DFT results

r2SCAN gives fluorite-type platinum dialuminide a density of states within about 0.2 eV of the Fermi level of 0.375 states/eV per atom and a mean Fermi velocity of 10.36 10⁵ m/s.

LDA predicts that TaTiSi2 in No. 166 (remark: doubtful: it includes the strain energy of another functional's geometry) has a formation energy of -0.32 eV per atom.

PET-MAD-S 1.6 (machine-learned potential) gives Al3CuLa (100) in No. 107 (film thickness 10.6 Å) a surface energy of 1.32 J/m².

rVV10 gives a two-dimensional crystal of lead bromide in No. 186 (layer number N = 1) a surface ionization energy of 7.13 eV.

r²SCAN+U gives CrLi2O3 in No. 2 a density of 3.24 g/cm³ and an energy above competing phases of 31 meV/atom.

PBE+D3(BJ) predicts that a two-dimensional crystal of ZrHf2S6 in No. 12 (layer number N = 1) has a cleavage energy of 0.39 J/m².

r²SCAN+U gives FeMnO2 in No. 115 a calculated least direct gap of 0.63 eV.

PBEsol, quasi-harmonic to first order predicts that Tl7Tb in No. 225 has a mean linear thermal expansion at 300 K by PBEsol of 25.0 10⁻⁶/K, a mean Grüneisen parameter at 300 K by PBEsol of 2.24 and a thermal pressure coefficient at 300 K by PBEsol of 3.44 MPa/K.